First-principles data

Pt₅Y₃ (space group Cmcm, no. 63) by r2SCAN -> bulk resistivity times mean free path along the axis where the product is largest 24.5 ×10⁻¹⁶ Ω m²